Simulation summary

Compound	Space group	Method	Result
D022 NbPd3	I4/mmm	DFT-r2SCAN	vibrational entropy (50 K) 10.8 J/(mol K); vibrational entropy (100 K) 45.2 J/(mol K); vibrational entropy (200 K) 101.2 J/(mol K); vibrational entropy (298 K) 138.4 J/(mol K); vibrational entropy (600 K) 206.4 J/(mol K); vibrational entropy (1000 K) 257.2 J/(mol K)
B2 IrTi	-	PBEsol+DMFT	electronic heat capacity coefficient γ 9.240 mJ/(mol K²)